{"formula": "rhombohedral Zr3O(2-1-16)", "sg": "R-3, no. 148", "xc": "DFT (r2SCAN)", "WF [eV]": 3.3}
{"formula": "monoclinic Pb2CdZnSe4", "sg": "Pm, no. 6", "xc": "PET-MAD-S 1.6 (machine-learned potential)", "minimum optical phonon frequency ω_min at the Γ point (imaginary modes negative) [cm⁻¹]": 10.10}
{"formula": "triclinic PdSe6Br2", "sg": "P-1, no. 2", "case": "p-type transport", "xc": "r2SCAN with spin–orbit coupling", "remark": "The undoped crystal's own electrons and holes change the coefficient by 10 μV/K or more up to 10¹⁹ per cm³ at 900 K, and the second set's often at heavier doping and lower temperature too. Those values hang on the gap, and on giving electrons and holes the same relaxation time. r2SCAN usually makes a gap too narrow. HSE06 gives these bands a gap of 1.60 eV", "Seebeck coefficient at 900 K and a carrier concentration of 1e+18 cm⁻³ [μV K⁻¹]": 48, "Seebeck coefficient at 900 K and a carrier concentration of 1e+19 cm⁻³ [μV K⁻¹]": 468, "Seebeck coefficient at 900 K and a carrier concentration of 1e+20 cm⁻³ [μV K⁻¹]": 313, "Seebeck coefficient at 900 K and a carrier concentration of 1e+21 cm⁻³ [μV K⁻¹]": 143}
{"formula": "triclinic TaW4Mo", "sg": "P-1, no. 2", "xc": "DFT (PBEsol)", "mean density of states in a window of roughly ±0.4 eV centred on E_F [states/eV per atom]": 0.408, "ω_max(Γ) of the simulation cell [cm⁻¹]": 252.2}
{"formula": "tetragonal MgPdAg2", "sg": "P4/mmm, no. 123", "xc": "DFT (r2SCAN)", "absorption cross section per unit volume of a small sphere in water from 400 to 700 nm [μm²/μm³]": 27, "absorption cross section per unit volume of a small sphere in water from 700 to 1350 nm [μm²/μm³]": 3.3}
{"formula": "tetragonal Ti5Fe4Ni", "sg": "P4/mmm, no. 123", "xc": "DFT (r2SCAN)", "remark": "metallic, and in good metals electrons carry most of the heat", "K/G": 1.64, "longitudinal wave velocity [km s⁻¹]": 5.86, "shear wave velocity [km s⁻¹]": 3.40, "average sound velocity [km s⁻¹]": 3.77, "T_Debye [K]": 476, "minimum lattice contribution to the thermal conductivity [W/(m·K)]": 1.3}
{"formula": "monoclinic Ag4Ni3Sb2O10", "sg": "C2/m, no. 12", "xc": "r2SCAN+U", "⟨q_Bader⟩(Ag) [e]": 0.56, "⟨q_Bader⟩(Ni) [e]": 1.33, "⟨q_Bader⟩(Sb) [e]": 3.00, "⟨q_Bader⟩(O) [e]": -1.22}
{"formula": "monoclinic TlTcH2Br8", "sg": "C2/m, no. 12", "xc": "r2SCAN+rVV10 shifted to the HSE06 gap", "calculated optical absorption onset relative to E_g [eV]": 0.15, "photon energy at which the direct absorption coefficient reaches 10 μm⁻¹ [eV]": 1.06, "ideal solar cell efficiency for a 0.5 μm thick absorber with direct absorption only [%]": 25.3}
{"formula": "marcasite-type OsSb2(010)/cubic InP(110)", "xc": "r2SCAN+rVV10 with HSE06 band edges", "valence band offset of OsSb2 with respect to InP [eV]": 0.14, "conduction band offset of OsSb2 with respect to InP [eV]": -0.36}
{"formula": "orthorhombic Ba2TaAs3", "sg": "Cmcm, no. 63", "xc": "r2SCAN+rVV10", "ε_2^inter(0.5 eV)": 1.7, "ε_2^inter(0.75 eV)": 6.3, "ε_2^inter(1 eV)": 3.1, "ε_2^inter(1.25 eV)": 4.3, "ε_2^inter(1.5 eV)": 5.9, "ε_2^inter(2 eV)": 9.1}
{"formula": "HgIBr", "sg": "Cmc21", "xc": "r2SCAN+rVV10", "effective mass of holes in the b direction [m_0]": 0.96, "m*_h,a [m_0]": 1.4, "m_h* along c [m_0]": 9.4}
{"formula": "trigonal KCeHgCl6", "sg": "P-31c, no. 163", "xc": "r2SCAN+rVV10", "⟨q_Bader⟩(K) [e]": 0.87, "⟨q_Bader⟩(Ce) [e]": 2.09, "⟨q_Bader⟩(Hg) [e]": 0.97, "⟨q_Bader⟩(Cl) [e]": -0.66}